Computed values

Calculations on orthorhombic ZrGeO4 (zirconium orthogermanate) (space group Cmmm) with SevenNet-l3i5 (machine-learned potential) yield a unit-cell volume (Z = 2) of 138.5 Å³ and a volume per atom of 11.54 Å³. Calculations on CoNiGeSi (space group Pmn21) with r2SCAN meta-GGA yield a unit cell volume (Z = 2) of 98.80 Å³ and a volume per atom of 12.35 Å³. With HSE06+D3(BJ), we obtain for trigonal Nb2HfSe6 (space group P-31m) a unit cell volume of 188.3 Å³, a number of atoms in the cell of 9 and a volume per atom of 20.92 Å³. With HSE06 hybrid DFT, we obtain for monoclinic Hf4TeSe3 (space group C2) a cell volume V of 325.1 Å³, a number of formula units Z of 2 and a volume per atom of 20.32 Å³. With r2SCAN meta-GGA, we obtain for CaV3O6 (space group P42/nmc) a conventional cell volume (40 atoms) of 411.6 Å³ and a volume per atom of 10.29 Å³. Calculations on monoclinic Au6As3Te2Se (space group Cm) with r2SCAN meta-GGA yield a volume of the conventional unit cell of 548.8 Å³ and a number of formula units Z of 2. Calculations on rhombohedral ordered Hg0.8Zn0.2Te (space group R-3m) with DFT (PBEsol) yield a unit cell volume (hexagonal axes) of 788.2 Å³ and a number of atoms in the cell of 30. Calculations on orthorhombic V3SiN (space group Cmcm) with DFT (PBEsol) yield a unit cell volume (20 atoms) of 221.8 Å³. With DFT (PBEsol), we obtain for monoclinic Sn4Ni3 (space group C2/m) a cell volume V of 243.8 Å³ and a number of formula units Z of 2. Calculations on hexagonal Au3Co2Hf3 (space group P-62m) with r2SCAN meta-GGA yield a unit cell volume of 134.9 Å³ and a number of atoms in the cell of 8. With r2SCAN meta-GGA, we obtain for Bi12MnIn3O28 (space group P1) a volume of the unit cell of 634.0 Å³, a number of atoms in the cell of 44 and a volume per atom of 14.41 Å³. Calculations on rock-salt burnt lime (space group Fm-3m) with r²SCAN+rVV10 yield a cell volume (8 atoms) of 109.2 Å³ and a volume per atom of 13.65 Å³. Calculations on tetragonal LiAu3Y4 (space group P4/mmm) with DFT (PBEsol) yield a unit cell volume (8 atoms) of 183.6 Å³ and a volume per atom of 22.94 Å³. With r2SCAN meta-GGA, we obtain for monoclinic Bi2LaTe2I5 (space group Pm) a cell volume V of 858.2 Å³ and a number of atoms in the cell of 20. Calculations on LiTaO3 (space group Pnma) with DFT (PBEsol) yield a cell volume (Z = 4) of 203.2 Å³. Calculations on GdMg7Hg24PTe31 (space group R3m) with r²SCAN+rVV10 yield a volume of the unit cell (hexagonal axes) of 6593 Å³, a number of atoms in the cell of 192 and a volume per atom of 34.34 Å³. With MACE-MPA-0 (machine-learned potential), we obtain for monoclinic NbAlLu2O7 (space group Cm) a volume of the unit cell of 316.6 Å³ and a number of atoms in the cell of 22. With revPBE+D3, we obtain for orthorhombic ZnCs2Ge3Te8 (space group P2_12_12_1) a unit cell volume (Z = 4) of 1936 Å³. With DFT (PBEsol), we obtain for double perovskite cesium sodium scandium chloride a unit cell volume of 1131 Å³, a number of formula units Z of 4 and a volume per atom of 28.27 Å³. With r²SCAN+U+rVV10, we obtain for orthorhombic WHI2 (space group Imm2) a cell volume (Z = 4) of 491.5 Å³. Calculations on NiAs-type nickel monoantimonide with DFT (PBEsol) yield a unit-cell volume (4 atoms) of 67.34 Å³ and a volume per atom of 16.84 Å³. Calculations on rhombohedral CSi3 (space group R-3m) with MACE-MPA-0 (machine-learned potential) yield a unit cell volume (hexagonal axes) of 352.2 Å³ and a number of formula units Z of 6. Calculations on CuAlSe2 (space group P63/mmc) with DFT (PBEsol) yield a cell volume V of 173.7 Å³, a number of formula units Z of 2 and a volume per atom of 21.71 Å³. With B3LYP, we obtain for tetragonal Al8Zn15MgCu8S32 (space group I-4) a unit cell volume of 2580 Å³ and a number of formula units Z of 2.